Calculated properties

At the r2SCAN with HSE06 band edges level, F substituting for O (F_O) in YAB (yttrium aluminium borate) (crystallographic site 9e at (0.15, 0, 0.5), synthesis conditions most favoring the defect) (remark: further charges may be stable) shows a formation energy with Fermi level in mid gap of 0.90 eV.
At the DFT (r2SCAN) level, CaHg2TeO6 in R-3 shows an electron density of states mass of 0.33 m_e, an effective density of conduction states at 300 K of 4.7e+18 per cm³, a distance to the next conduction band of 2.10 eV, a hole mass of 2.4 m_e, a hole density of states mass of 3.9 m_e and an effective density of valence states at 300 K of 1.9e+20 per cm³.
At the DFT (r2SCAN) level, A15 Zr3Au in Pm-3n shows a mean linear thermal expansion at 300 K of 8.8 ppm/K, a mean linear thermal expansion from 300 to 1000 K of 9.1 ppm/K, a fully quasi harmonic thermal expansion at 300 K of 9.2 ppm/K, an electrons part of thermal expansion of 0.1 ppm/K, a mean Gruneisen parameter at 300 K of 1.65 and a thermal pressure at 300 K of 3.2 MPa/K.
At the DFT-PBEsol level, YRhC2 in Amm2 shows a resistivity at 300 K of 40 μΩ cm.
According to DFT (r2SCAN), PbZn4S3Se2 in R3m has a theoretical band gap of 0.8 eV.
At the DFT (r2SCAN) level, In in P63/mmc shows a resistivity times mean free path along worst axis of 8.95 ×10⁻¹⁶ Ω m².
According to DFT (r2SCAN), Na3LaU2S6 in C2/m has a magnetic moment of 0.5 μB/atom.
According to DFT (r2SCAN), BiMnPa2O8 in I-4 has an electron effective mass of 8.60 m_e.
At the DFT (r2SCAN) level, the (001) LaSi5 surface in C2/m (La termination above Si) shows a work function of 3.0 eV.
According to r2SCAN+rVV10, Cu2CdI4 in P-42m has an energy above hull of 32 meV/atom, a cohesive energy of 2.58 eV/atom, a density of 5.49 g/cm³ and a formation energy with spin-orbit coupling of -0.368 eV/atom.
At the hybrid DFT (HSE06) level, PrNiC2 in Amm2 shows a magnetic moment of 0.5 μB/atom.
According to DFT (r2SCAN), BaSrZn2F8 in I-4 (at T = 300 K) has a median free path (heat carriers) of 5.9 nm, a median speed (heat carriers) of 2.0 km/s and a median lifetime (heat carriers) of 2.7 ps.